{"formula": "monoclinic LiLa2RuO6", "sg": "P2_1/c", "xc": "SOGGA", "remark": "not the ground state", "magnetic moment [μB per formula unit]": 3.0}
{"formula": "monoclinic LiFeAl2O6", "sg": "C2/m", "xc": "HISS", "remark": "not the ground state", "magnetic moment [μB/formula unit]": 3.0}
{"formula": "monoclinic V(SH)S", "sg": "P2_1/m", "xc": "r2SCAN meta-GGA", "remark": "the magnetic order is undecided", "net magnetic moment [μB/formula unit]": 0.00}
{"formula": "hexagonal La5Bi3Br", "sg": "P6_3/mcm", "xc": "DFT (PBE)", "total spin moment [μB per formula unit]": 0.00}
{"formula": "hexagonal iron germanide", "sg": "P6/mmm", "xc": "PBEsol+SOC", "remark": "other calculations of this phase find no net moment", "magnetic moment [μB/formula unit]": 1.38}
{"formula": "cubic Mg24Zr5", "sg": "I-43m", "xc": "r2SCAN meta-GGA", "net moment per formula unit [μB]": 4.97}
{"formula": "orthorhombic Ti2TaNbO8", "sg": "Immm", "xc": "optB88-vdW", "remark": "another spin order may be lower", "net moment per formula unit [μB]": 0.86}
{"formula": "cubic Nb3Sb2Te5", "sg": "I-43m", "xc": "r2SCAN meta-GGA", "magnetic moment per formula unit [μB]": 0.00}
{"formula": "monoclinic Co2Ag2CuNi", "sg": "C2/m", "xc": "HSE06 hybrid DFT", "remark": "another spin order may be lower", "total magnetic moment [μB per formula unit]": 4.83}
{"formula": "In2GaBAs4", "sg": "I-4", "xc": "HSE06 hybrid DFT", "total magnetic moment [μB per formula unit]": 0.00}
{"formula": "hexagonal MoVTe4", "sg": "P-6m2", "xc": "rVV10", "total magnetic moment per formula unit [μB]": 0.95}
{"formula": "orthorhombic Mg2ZnCu2O5", "sg": "Imm2", "xc": "DFT-LDA", "remark": "another spin order may be lower", "total magnetic moment [μB/formula unit]": 2.00}
{"formula": "tetragonal Cs3In5Ga4", "sg": "I-4m2", "xc": "r2SCAN meta-GGA", "net magnetisation per formula unit [μ_B]": 0.00}
{"formula": "trigonal LiAsTeO6", "sg": "P-31c", "xc": "r2SCAN+rVV10", "magnetic moment per formula unit [μB]": 0.00}
{"formula": "orthorhombic Pt3Cd", "sg": "Cmmm", "xc": "DFT (PBE)", "magnetic moment [μB per formula unit]": 0.00}
{"formula": "monoclinic Pd3Br2Cl4", "sg": "C2/m", "xc": "r2SCAN meta-GGA", "magnetic moment [μB/formula unit]": 0.00}
{"formula": "hexagonal Al2C", "sg": "P6_3/mmc", "xc": "r2SCAN meta-GGA", "total magnetic moment [μB/formula unit]": 0.00}
{"formula": "Fe4Ni5", "sg": "I4/mmm", "xc": "r2SCAN meta-GGA", "net magnetisation per formula unit [μ_B]": 15.53}
{"formula": "CsCaPuBr6", "sg": "P-31c", "xc": "r2SCAN+U", "total spin moment per formula unit [μB]": 5.00}
{"formula": "tetragonal Co8Al", "sg": "I4/mmm", "xc": "DFT (PBEsol)", "net moment [μB/formula unit]": 11.40}
{"formula": "cubic Ag2RuBr6", "sg": "Fm-3m", "xc": "OFR2", "remark": "not the ground state", "total magnetic moment [μB/formula unit]": 2.00}
{"formula": "Heusler Ni2VGa", "xc": "HSEsol", "total spin moment [μB/formula unit]": 0.73}
{"formula": "triclinic C35H24Cu2N2O14", "sg": "P-1", "xc": "r2SCAN+rVV10", "total spin moment [μB/formula unit]": 0.00}
{"formula": "KLiFe2I8", "sg": "C2/m", "xc": "r2SCAN+U+rVV10", "total spin moment [μB/formula unit]": 0.00}